hexagonal Ti6Si2B [P-62m] by DFT-r2SCAN -> volume of the unit cell (Z = 1) 131.2 Å³, volume per atom 14.58 Å³
SrMnFeAs2 [P-3m1] by DFT-r2SCAN -> volume of the unit cell (Z = 2) 220.9 Å³
tetragonal Pt2AuIn [P4/mmm] by DFT-r2SCAN -> volume of the unit cell (Z = 1) 67.00 Å³
orthorhombic RuNiGaMg [Pmmm] by optB86b-vdW -> volume of the unit cell 53.80 Å³, number of formula units Z 1
tetragonal Y3Zn2Si [P4/mmm] by DFT-HSE06 -> volume of the unit cell 135.0 Å³, number of formula units Z 1
monoclinic InAl3N3Sb [Pm] by DFT (LDA) -> volume of the unit cell 120.1 Å³, number of formula units Z 1, volume per atom 15.01 Å³
orthorhombic V6MoW3 [Amm2] by DFT-PBEsol -> volume of the unit cell 278.1 Å³, number of formula units Z 2
cubic NiSc [Pm-3m] by DFT-r2SCAN -> volume of the unit cell 31.17 Å³, number of formula units Z 1
trirutile-type magnesium ditantalate by PET-MAD-S 1.6 (machine-learned potential) -> volume of the unit cell (Z = 2) 204.6 Å³
hexagonal Y5Ga3 [P63/mcm] by r2SCAN+rVV10 -> volume of the unit cell (Z = 2) 419.7 Å³
hexagonal TaGeSe2 [P-6m2] by LAK -> volume of the unit cell (Z = 1) 93.30 Å³
tetragonal WPt2Cu [P4/mmm] by mBEEF -> volume of the unit cell (Z = 1) 55.63 Å³